Simulation summary

## ZrHfC (space group No. 74)
r2SCAN results
unit-cell volume (Z = 8): 406.6 Å³

## Fe2ZnSe4 (space group No. 82)
HSE06 results
unit-cell volume (Z = 2): 342.7 Å³

## indium vanadate-III
r2SCAN results
unit-cell volume: 325.9 Å³
number of formula units Z: 4
volume per atom: 13.58 Å³

## CoRhP (space group No. 129)
PET-OMat-S (machine-learned potential) results
unit-cell volume: 72.24 Å³
number of atoms in the cell: 6

## Cd5SSeTe3 (space group No. 8)
Stillinger-Weber (force field) results
unit-cell volume: 613.8 Å³
number of formula units Z: 2
volume per atom: 30.69 Å³

## Ba2AuO4 (space group I4/mmm)
vdW-DF3-opt2 results
unit-cell volume: 230.9 Å³
number of formula units Z: 2

## V4NbHf (space group No. 216)
r2SCAN+SOC results
unit-cell volume: 373.0 Å³
number of formula units Z: 4

## Zn4Ru4MgLi3 (space group No. 8)
r2SCAN results
unit-cell volume (24 atoms): 323.5 Å³
volume per atom: 13.48 Å³